| crystal | symmetry | theory | remark | result |
|---|---|---|---|---|
| fcc In | - | PBEsol | - | volume of the unit cell (4 atoms) 102.5 Å³ |
| O2ClF | Cc | HSE06+D3 | doubtful: two programs disagree under rev-vdW-DF2 | unit cell volume 269.1 Å³; number of atoms in the cell 16; volume per atom 16.82 Å³ |
| Al2Sr3O6 | R-3 | HSE06 | - | volume of the conventional unit cell (hexagonal axes, 99 atoms) 1520 Å³ |
| Ta2ScYO8 | P2 | PBEsol | - | cell volume V (12 atoms) 144.9 Å³; volume per atom 12.07 Å³ |
| Co4AlNb | F-43m | HSE06 | doubtful | cell volume 320.7 Å³; number of formula units Z 4 |
| LaCr2SiGeC | P4mm | PBEsol | - | unit cell volume (Z = 1) 86.63 Å³; volume per atom 14.44 Å³ |
| CoTiZrGe | Pmc2_1 | PBEsol | - | unit cell volume 126.9 Å³; number of atoms in the cell 8 |
| VMnP2 | Pmn2_1 | PBEsol | - | volume of the unit cell (8 atoms) 96.14 Å³ |
| C19H11NO2 | Pc | r2SCAN+rVV10 | - | unit cell volume (66 atoms) 640.2 Å³ |
| CuFeY3 | P6_3/m | MACE-MPA-0 (machine-learned potential) | - | unit cell volume 234.2 Å³; number of formula units Z 2 |
| SnAu4 | R-3m | r2SCAN+rVV10 | - | unit-cell volume (hexagonal axes) 301.4 Å³; number of formula units Z 3 |
| BaGa2H2 | P-3m1 | r2SCAN+rVV10 | - | unit-cell volume 85.90 Å³; number of formula units Z 1; volume per atom 17.18 Å³ |
| NH4H2PCl2 | C2/m | r2SCAN+D4 | - | volume of the conventional unit cell (40 atoms) 533.2 Å³ |
| HgMgBa | P4/nmm | r2SCAN | - | unit-cell volume (Z = 2) 195.3 Å³; volume per atom 32.55 Å³ |
| NaLiHg2I6 | Cm | PET-OMat-S (machine-learned potential) | - | unit cell volume 807.1 Å³; number of atoms in the cell 20 |
| Sc2Zr3N4 | C2/m | r2SCAN | - | cell volume V 237.6 Å³; number of formula units Z 2 |